CoNi3Ge8 in No. 221 | DFT (r2SCAN) | magnetic moment per formula unit: 0.00 μB